When Sc(HCO<sub>2</sub>)<sub>3</sub> (R-3c) is calculated with r2SCAN+rVV10, the size of the O NMR quadrupolar coupling C<sub>Q</sub> is 7.79 MHz and the highest O NQR frequency is 2.20 MHz.
We ran r²SCAN on Au4 Ga1 Mg1 Zn2 (R-3m) and found that its CIE L* is 90, its CIELAB red-green coordinate a* is 0.00, its color parameter b* is -3 and its CIELAB chroma C* is 3.